DFT results

r2SCAN predicts that tetragonal MgGa₂SiP₄ (I4̄2m, tetragonal) (temperature: 300) has a lattice thermal conductivity along c at 300 K by the Boltzmann equation in r2SCAN of 27.34 W/(m K).

r2SCAN gives tetragonal AlSi₂C₄P (I4̄2m, tetragonal) (temperature: 300, grain: 20) a lattice thermal conductivity along c at 300 K by the Boltzmann equation in r2SCAN of 281.14 W/(m K).

r2SCAN predicts that rhombohedral MgHfO₃ (R3̄, rhombohedral) (temperature: 300) has a lattice thermal conductivity along c at 300 K by the Boltzmann equation in r2SCAN of 9.51 W/(m K).

r2SCAN+rVV10 gives stannite-type Cu₂CdGeTe₄ (temperature: 300) a lattice thermal conductivity along c at 300 K by the Boltzmann equation in r2SCAN of 4.37 W/(m K).